B3LYP gives Ag16Al8B8SeS31 (space group P1) a total magnetic moment of 0.00 μB/formula unit.

r²SCAN gives Al2TeO6 (space group P42/mnm) a total magnetic moment of 0.00 μB/formula unit.

r²SCAN gives Tm3Pd3Ga8 (space group Immm) (remark: 4f moments left out) a total magnetic moment of 0.00 μB/formula unit.

r2SCAN+D4 gives OH2SeCl2 (space group P-1) a total magnetic moment of 0.00 μB/formula unit.

r2SCAN+rVV10 gives TlLu2CuS4 (space group P2/m) a total magnetic moment of 0.00 μB/formula unit.

r2SCAN+U predicts that Li11FeCr2Ti4O18 (space group C2/m) has a total magnetic moment of 0.00 μB/formula unit.

HISS predicts that Mn3Pt (space group Pm-3m) has a total magnetic moment of 11.88 μB/formula unit.

r²SCAN gives Fe4Co3Al (space group P4/mbm) a total magnetic moment of 15.08 μB/formula unit.

r²SCAN predicts that MnCo2Zn7O10 (space group P3m1) (remark: another spin order may be lower) has a total magnetic moment of 4.94 μB/formula unit.

r²SCAN gives Mg3InN3 (space group P63/mmc) a total magnetic moment of 0.00 μB/formula unit.

r2SCAN+U predicts that copper dioxide (CuO2) (space group Pnnm) has a total magnetic moment of 0.00 μB/formula unit.

r²SCAN predicts that perovskite ScRhO3 has a total magnetic moment of 0.00 μB/formula unit.

r²SCAN gives Mn4Ir3Al (space group P4/mmm) a total magnetic moment of 0.28 μB/formula unit.

WC gives TiMoCu (space group F-43m) (remark: another spin order may be lower) a total magnetic moment of 2.32 μB/formula unit.

r²SCAN predicts that V6InSn (space group Amm2) (remark: the magnetic order is undecided) has a total magnetic moment of 0.3 μB/formula unit.

AM05 predicts that HfFe6Ge6 (space group P6/mmm) (remark: other calculations of this phase find no net moment) has a total magnetic moment of 7.78 μB/formula unit.

r²SCAN predicts that Rb2CdO2 (space group C2/c) has a total magnetic moment of 0.00 μB/formula unit.

SCAN gives MgCuO2 (space group P-4m2) (remark: another spin order may be lower) a total magnetic moment of 1.03 μB/formula unit.

TM predicts that EuS2 (space group P21/c) has a total magnetic moment of 6.17 μB/formula unit.

r²SCAN gives Ca2ZrTiO6 (space group R3) a total magnetic moment of 0.00 μB/formula unit.

r²SCAN gives Fe4Ru8Ga3Ge (space group R-3m) a total magnetic moment of 0.00 μB/formula unit.

r²SCAN gives VFeCo4Ga2 (space group P4/mmm) a total magnetic moment of 0.00 μB/formula unit.

GGA-PBE gives BaCuBi (space group P63/mmc) a total magnetic moment of 0.00 μB/formula unit.

HSEsol predicts that Ag23Cu(PO4)8 (space group I-4) has a total magnetic moment of 0.00 μB/formula unit.

r²SCAN gives Sm3Co6Sn5 (space group Immm) (remark: 4f moments left out) a total magnetic moment of 0.00 μB/formula unit.

GGA-PBEsol gives FeCo2Ni (space group I-4m2) a total magnetic moment of 6.30 μB/formula unit.

r2SCAN+rVV10 predicts that RbLiNb2Se4 (space group P-3m1) has a total magnetic moment of 0.00 μB/formula unit.

r²SCAN predicts that YZr2Co2 (space group I4/mmm) has a total magnetic moment of 0.00 μB/formula unit.

r²SCAN predicts that Pt3Ga2Si4 (space group P-3m1) has a total magnetic moment of 0.00 μB/formula unit.

N12 predicts that CaMgCo4 (space group F-43m) (remark: another spin order may be lower) has a total magnetic moment of 5.03 μB/formula unit.

r²SCAN predicts that Sr2Mg2Hg (space group I4/mmm) has a total magnetic moment of 0.00 μB/formula unit.

B3LYP predicts that nickelous carbonate (NiCO3) (space group R-3c) has a total magnetic moment of 0.00 μB/formula unit.